DFT results

B2 CoAl in Pm-3m | GGA-PBEsol | unit-cell volume (Z = 1): 22.49 Å³ | volume per atom: 11.24 Å³
ZrTiVN3 in P3m1, no. 156 | r²SCAN | unit-cell volume: 60.28 Å³ | number of formula units Z: 1
SrPdPO6 in P312, no. 149 | GGA-PBEsol | unit cell volume (9 atoms): 110.9 Å³
AlB2-type CrB2 in P6/mmm, no. 191 | vdW-DF2 | conventional cell volume: 24.09 Å³ | number of atoms in the cell: 3
Ga2PAs in P3m1 | GGA-PBE | unit-cell volume: 88.90 Å³ | number of formula units Z: 1 | volume per atom: 22.23 Å³
MnFe5Pd2 in Pmmm, no. 47 | vdW-DF2 | unit cell volume: 113.3 Å³ | number of atoms in the cell: 8
ordered Hf0.5Ti0.5MoO5 in P-1, no. 2 | GGA-PBEsol | volume of the conventional unit cell: 221.6 Å³ | number of atoms in the cell: 14
LaMnSi in P4/nmm, no. 129 | r²SCAN (remark: doubtful: it relaxed to a cell whose proportions differ from the given one's by over 8%) | volume of the unit cell (6 atoms): 133.6 Å³ | volume per atom: 22.27 Å³